Q: What does r²SCAN+D4 give for Nb3Te2Br4 (P-1, no. 2)?
A: The cell volume V (Z = 2) is 477.5 Å³.

Q: What does DFT (PBEsol) give for Hf3ScC2S2 (P3m1, no. 156)?
A: The cell volume V (Z = 1) is 116.5 Å³.

Task: estimate the DFT-LDA result for Y2O2Te (P-3m1, no. 164).
Answer: cell volume V (5 atoms) 90.07 Å³

Task: estimate the r2SCAN meta-GGA result for MnAg2TeO6 (P-31c, no. 163).
Answer: cell volume V 253.8 Å³ and number of atoms in the cell 20

Task: estimate the DFT (PBEsol) result for Au2RbCsSSe (Amm2, no. 38).
Answer: cell volume V 434.7 Å³ and number of formula units Z 2

Task: estimate the r2SCAN meta-GGA result for NaHF2 (I4/mcm).
Answer: cell volume V (Z = 4) 152.3 Å³

Q: What does DFT (PBEsol) give for the strontium iridium nickel oxide Sr2IrNiO6 (I4/m, no. 87)?
A: The cell volume V (20 atoms) is 236.4 Å³.

Q: What does SevenNet-0 (machine-learned potential) give for the lithium tantalum niobium oxide Li2TaNbO6 (R3, no. 146)?
A: The cell volume V (hexagonal axes, 30 atoms) is 348.2 Å³ and the volume per atom is 11.61 Å³.

Task: estimate the DFT (PBE) result for the niobium sulfide Nb3S5 (P1, no. 1).
Answer: cell volume V (16 atoms) 295.2 Å³

Task: estimate the DFT (PBEsol) result for LiBaSb (P-6m2).
Answer: cell volume V 92.47 Å³ and number of atoms in the cell 3

Q: What does r2SCAN meta-GGA give for Mn2OSe (Fdd2, no. 43)?
A: The cell volume V (32 atoms) is 559.5 Å³.

Task: estimate the r2SCAN meta-GGA result for the potassium vanadium oxide KVO3 (Amm2, no. 38).
Answer: cell volume V (Z = 2) 139.8 Å³

Q: What does DFT (PBEsol) give for AgAu (P63/mmc)?
A: The cell volume V is 68.11 Å³ and the number of formula units Z is 2.

Task: estimate the DFT (PBEsol) result for the tin sulfide SnS2 (I-42d, no. 122).
Answer: cell volume V 330.0 Å³, number of atoms in the cell 12 and volume per atom 27.50 Å³

Task: estimate the r2SCAN meta-GGA result for Ti2Ta2N3 (I4/mmm).
Answer: cell volume V 157.2 Å³, number of atoms in the cell 14 and volume per atom 11.23 Å³

Q: What does MACE-MPA-0 (machine-learned potential) give for the Nb-Ru compound Nb11Ru (Immm, no. 71)?
A: The cell volume V is 425.8 Å³ and the number of formula units Z is 2.

Task: estimate the DFT-LDA result for BiSnSbSe4 (R3m, no. 160).
Answer: cell volume V (hexagonal axes, 21 atoms) 563.3 Å³

Q: What does r2SCAN meta-GGA give for the barium magnesium chloride BaMg2Cl6 (P-31m, no. 162)?
A: The cell volume V is 246.2 Å³, the number of atoms in the cell is 9 and the volume per atom is 27.36 Å³.

Q: What does MACE-MPA-0 (machine-learned potential) give for InPO4 (I-4)?
A: The cell volume V (12 atoms) is 222.9 Å³.

Task: estimate the PET-OMAD-S (machine-learned potential) result for the sodium potassium sulfide NaKS (F-43m, no. 216).
Answer: cell volume V 339.3 Å³, number of formula units Z 4 and volume per atom 28.28 Å³

Q: What does HSE06 hybrid DFT give for the scandium gallium arsenide ScGa6As7 (R3m, no. 160)?
A: The cell volume V (hexagonal axes, Z = 3) is 991.9 Å³.

Q: What does r2SCAN meta-GGA give for the Mn-Fe-Al compound Mn2Fe3Al4 (I4/mmm, no. 139)?
A: The cell volume V (Z = 2) is 232.9 Å³ and the volume per atom is 12.94 Å³.

Q: What does PET-OMat-S (machine-learned potential) give for TaHfCN (P3m1, no. 156)?
A: The cell volume V is 47.27 Å³ and the number of formula units Z is 1.

Q: What does r2SCAN meta-GGA give for RuSr2IO6 (P-1, no. 2)?
A: The cell volume V is 934.2 Å³ and the number of atoms in the cell is 60.

Q: What does PET-OMat-S (machine-learned potential) give for the Pd-Sn compound PdSn4 (Ccce, no. 68)?
A: The cell volume V is 498.1 Å³ and the number of atoms in the cell is 20.

Q: What does r2SCAN meta-GGA give for CuAuGaAlTe4 (I-4)?
A: The cell volume V is 458.6 Å³ and the number of formula units Z is 2.

Task: estimate the r2SCAN meta-GGA result for the Ba-La compound Ba3La (Pmm2, no. 25).
Answer: cell volume V (4 atoms) 219.7 Å³

Q: What does r2SCAN meta-GGA give for the Ti-In-Pb-Sn compound Ti8InPbSn2 (Imm2, no. 44)?
A: The cell volume V (24 atoms) is 442.4 Å³ and the volume per atom is 18.44 Å³.

Task: estimate the PBEsol+D3(BJ) result for ZnBa2SeO6 (Fm-3m, no. 225).
Answer: cell volume V 491.9 Å³ and number of formula units Z 4

Task: estimate the r²SCAN+rVV10 result for the lithium strontium lanthanum selenide LiSrLaSe3 (Imm2, no. 44).
Answer: cell volume V 334.7 Å³ and number of formula units Z 2

Q: What does r²SCAN+rVV10 give for MoSnS2Se2 (P-6m2, no. 187)?
A: The cell volume V (6 atoms) is 129.2 Å³ and the volume per atom is 21.53 Å³.

Task: estimate the PET-OMat-S+D3(BJ) (machine-learned potential) result for the beryllium zinc sulfide BeZnS2 (P-4m2, no. 115).
Answer: cell volume V 66.24 Å³ and number of formula units Z 1